Within rev-vdW-DF2, Ir4NiSi2 [R-3m, rhombohedral] (+3% biaxial strain in the (0001) plane) is found to have an electronic DOS in a window of about ±0.2 eV centered on the Fermi energy of 0.638 states/eV per atom.

HgO12Pu3Tl4 [Im-3m, cubic] was studied in r2SCAN, where its magnetic moment at the Hg site equals -0.04 μ_B and its magnetic moment at the Pu site equals 1.99 μ_B.

Within HSE06, O on C's site next to interstitial O in 4H-SiC [P63mc] is found to have a net magnetic moment of the defect with charge +2 of 0 μ_B and a net magnetic moment of the defect with charge 0 of 0 μ_B.

Within r2SCAN, Ba4Nb2O12W [R3m, rhombohedral] (remark: signs depend on the cell's orientation) is found to have an electronic EO coefficient r22^el of -0.13 pm/V, an electronic EO coefficient r33^el of 0.71 pm/V, an electronic EO coefficient r51^el of -0.05 pm/V and an electronic EO coefficient r13^el of -0.05 pm/V.

Within r²SCAN + spin-orbit coupling, electron transport in GaO4Ta [Cmmm, orthorhombic] is found to have a Seebeck coefficient (1e+18 cm⁻³ doping, 300 K) of -459 μV/K, a Seebeck coefficient (1e+19 cm⁻³ doping, 300 K) of -265 μV/K, a Seebeck coefficient (1e+20 cm⁻³ doping, 300 K) of -104 μV/K and a Seebeck coefficient (1e+21 cm⁻³ doping, 300 K) of -36 μV/K.

Within r2SCAN, CoTh2 [C2/m, monoclinic] is found to have an unscreened plasma energy of the conduction electrons of 4.57 eV, a lowest of the three principal unscreened plasma energies of 3.37 eV, a ħω of the lowest plasmon of 12.88 eV, a −Re(ε)/Im(ε) at a wavelength of 633 nm of 0.35, an opaque-surface solar absorptance α_sol of 31 % and a visible transmittance T_vis at a film thickness of 10 nm of 15 %.

B10RhY2 [Pbam, orthorhombic] was studied in r2SCAN, where its 4d orbital population per Y atom (occupied states) equals 1.7, its normalized first moment of the occupied Y 4d projected density of states about EF equals -4.18 eV, its 4d orbital population per Rh atom (occupied states) equals 8.0, its normalized first moment of the occupied Rh 4d projected density of states about EF equals -3.64 eV, its 2p orbital population per B atom (occupied states) equals 2.5 and its normalized first moment of the occupied B 2p projected density of states about EF equals -5.24 eV.

I6Mn2V [Pnnm, orthorhombic] was studied in r²SCAN+U+rVV10, where its maximum local magnetic moment equals 4.62 μ_B, its saturation magnetization equals 0.00 T and its energetic preference for ferromagnetism over the lowest-lying alternative ordering equals -9 meV per magnetic atom.

Within r2SCAN, MoRhPd [I4mm] is found to have an ε2 at 0.5 eV excluding the intraband (Drude) term of 106, an ε2 at 0.75 eV excluding the intraband (Drude) term of 88, an ε2 at 1 eV excluding the intraband (Drude) term of 72, an ε2 at 1.25 eV excluding the intraband (Drude) term of 64, an ε2 at 1.5 eV excluding the intraband (Drude) term of 43 and an ε2 at 2 eV excluding the intraband (Drude) term of 30.

Electron transport in CaHfO3 [R-3c, rhombohedral] was studied in r²SCAN + spin-orbit coupling, where its Seebeck coefficient (1e+18 cm⁻³ doping, 300 K) equals -446 μV/K, its Seebeck coefficient (1e+19 cm⁻³ doping, 300 K) equals -253 μV/K, its Seebeck coefficient (1e+20 cm⁻³ doping, 300 K) equals -99 μV/K and its Seebeck coefficient (1e+21 cm⁻³ doping, 300 K) equals -48 μV/K.

Ba2S6ScTa [R-3m, rhombohedral] was studied in r2SCAN, where its cell volume per atom equals 24.6 Å³/atom.

monoclinic CoGe(100) on tetragonal GeO2(110) was studied in r²SCAN+rVV10, where its d_min (film–substrate) equals 1.91 Å and its dipole potential step across the interface equals -1.17 eV.

BaCaFeSe3 [Cmcm, orthorhombic] was studied in r²SCAN+rVV10, where its 5p orbital population per Ba atom (occupied states) equals 6.0, its barium 5p band centre (filled states only, valence band top at zero) equals -13.42 eV, its 3d orbital population per Fe atom (occupied states) equals 6.4, its iron 3d band centre (filled states only, valence band top at zero) equals -3.22 eV, its 4p orbital population per Se atom (occupied states) equals 5.2 and its selenium 4p band centre (filled states only, valence band top at zero) equals -2.80 eV.

Within r2SCAN, CoCuIn3 [P3m1, trigonal] (+3% biaxial strain in the (11-20) plane) is found to have a cell volume per atom of 18.7 Å³/atom.

Within HSE06 + spin-orbit coupling, electron transport in F6Rb2Th [P-62m, hexagonal] is found to have a Seebeck coefficient (1e+18 cm⁻³ doping, 300 K) of -463 μV/K, a Seebeck coefficient (1e+19 cm⁻³ doping, 300 K) of -269 μV/K, a Seebeck coefficient (1e+20 cm⁻³ doping, 300 K) of -104 μV/K and a Seebeck coefficient (1e+21 cm⁻³ doping, 300 K) of -17 μV/K.

Within r²SCAN+rVV10, VMoTeSe3 [P3m1] is found to have a net magnetization of 0.17 μB per atom.